Calculated properties

Q: What does HSE06 hybrid DFT give for ordered Cu₂ZnSn₀.₅Ge₀.₅Se₄ (C2, no. 5)?
A: The β (conventional cell) is 90.01 degrees, the minimum distance from Ge to its nearest neighbors is 2.404 Å and the maximum first-shell bond length around germanium is 2.405 Å.